Simulation summary

| crystal | symmetry | case | observed | method | remark | result |
|---|---|---|---|---|---|---|
| Rb5Au3O2 | Pbam | at 300 K | - | r²SCAN+rVV10 | - | cubic force at classical thermal amplitudes (% of harmonic) 28; percentage of the inverse lifetime of heat-carrying phonons due to four-phonon collisions 18; tunnelling contribution as a percentage of thermal conductivity 28 |
| La3YSn2 | Ibam | - | - | r2SCAN | - | Bader partial charge averaged over La sites 1.08 e; Bader partial charge averaged over Y sites 1.04 e; Bader partial charge averaged over Sn sites -2.14 e |
| TiCr3C2N2 | C2/m | - | - | HSE06 | - | density of states N(E) averaged over approximately EF ± 0.4 eV 0.216 states/eV per atom |
| Ca2PdIn | P4/mmm | neutral hydrogen in an interstitial position, 32-atom cell, from the pure elements | - | PBEsol | - | formation energy E_f -0.50 eV |
| 1L-GaSe/1L-BiOI | - | - | - | r²SCAN+rVV10 | - | E_bind 11.54 meV/Å^2; d_interlayer 3.627 Å; interfacial dipole step ΔV 0.041 eV |
| TaNiCu4 | F-43m | - | - | SevenNet-l3i5 (machine-learned potential) | - | lowest zone-centre optic mode frequency (negative when imaginary) 69.44 cm-1 |
| MgZn3Te4 | Pmm2 | - | - | PBEsol | - | lowest zone-centre optic mode frequency (negative when imaginary) 44.53 cm-1; lattice thermal conductivity (κxx + κyy + κzz)/3 at room temperature 11.75 W/(m·K); isotropic average of the lattice thermal conductivity tensor at room temperature in the absence of isotopic disorder 12.10 W/(m·K) |
| stishovite (silicon(IV) oxide) | - | (1 0 0) facet | SiO2 (amorphous): surface ionisation energy = 9.4 eV | r2SCAN | - | VBM depth below vacuum 8.93 eV |
| Mg4ZnGa2 | Cmcm | - | - | r2SCAN | - | hyperbolic window width 0.00 eV; interband ε2 averaged over 800–2500 nm 75 |
| Rh3Pd | P4/mmm | (1 0 1) facet | - | r2SCAN | - | E_surf 2.31 J m-2 |
| Fm-3m Al (100)/Fm-3m KH (100) interface | - | - | - | r²SCAN+rVV10 with HSE06 band edges | this method failed a lab check: a barrier's change between two metals on one substrate | electron barrier height 2.22 eV; hole barrier height 2.29 eV |
| BaAg2In | P63/mmc | - | - | r2SCAN | - | Ba 5p electron count per atom (filled states) 6.0; centroid of the occupied Ba 5p PDOS (EF = 0) -14.22 eV; Ag 4d electron count per atom (filled states) 9.8; centroid of the occupied Ag 4d PDOS (EF = 0) -5.02 eV; In 5s electron count per atom (filled states) 1.5; centroid of the occupied In 5s PDOS (EF = 0) -5.70 eV |
| PbSi2Ge3 | Imm2 | - | - | PET-OMAD-S (machine-learned potential) | without LO-TO splitting | highest-frequency Γ mode without LO–TO splitting 379 cm-1 |
| LaNiCuGa | R3m | - | - | r2SCAN | - | zz component of the Ga electric-field-gradient tensor in its principal axis system 9.70 ×10²¹ V/m²; electric field gradient asymmetry η at the gallium nucleus 0.00; modulus of the gallium nuclear quadrupole coupling e²Qq/h 40.1 MHz; highest NQR transition frequency for Ga 20.1 MHz |
| VF4 (vanadium(IV) fluoride) | C2/m | - | - | r²SCAN+U+rVV10 | - | me* at 11° from the ab-plane normal 16 m0; electron effective mass along the b axis 23 m0 |
| LiBaP | P-6m2 | - | - | PET-MAD-S 1.6 (machine-learned potential) | - | lowest zone-centre optic mode frequency (negative when imaginary) 116.0 cm-1; lattice thermal conductivity (κxx + κyy + κzz)/3 at room temperature 4.063 W/(m·K); lattice contribution to the thermal conductivity normal to the c axis at room temperature 4.024 W/(m·K); c-axis component of the lattice thermal conductivity tensor at room temperature 4.140 W/(m·K); isotropic average of the lattice thermal conductivity tensor at room temperature in the absence of isotopic disorder 4.119 W/(m·K) |